Computed values

formula & method & minimum atom–atom distance between film and substrate [Å] & interface dipole potential step ΔV [eV] \\
\hline
film of α-V$_2$C(010) on rhombohedral SrCN$_2$(11$\bar{2}$0) & r²SCAN+rVV10 & 1.99 & 1.63 \\
film of δ-Ni$_2$Si(001) on tetragonal SrTiN$_2$(001) & r²SCAN+rVV10 & 1.76 & 3.57 \\